Within DFT-r2SCAN, intermetallic Ti2CrFe4Be in P4/mmm is found to have an electrical resistivity at 300 K of 29.0 uOhm cm.